Calculated properties

triclinic C₁₁H₁₆N₂O₆Zn [P1, no. 1]
functional: r²SCAN+rVV10
mh* (4° from a): 2.2 m_e
effective hole mass along a direction 18 degrees from the crystallographic b axis: 21 m_e